Calculated properties

Calculations on O vacancy in cubic La2O3 (Ia-3) (in the growth that favours it most) with r2SCAN with HSE06 band edges yield a formation energy with Fermi level in mid gap of -1.66 eV.

With hybrid DFT (HSE06), we obtain for triclinic ZnMg5S2Se2Te2 (P1) a calculated band gap of 2.59 eV.

Calculations on monoclinic Pd4LaBa5 (C2/m) with DFT (r2SCAN) yield an elastic constant (C46) of -1.0 GPa.

With DFT (PBEsol), we obtain for hexagonal AlV3 (P6_3/mmc) a volume of 13.6 Å³ per atom.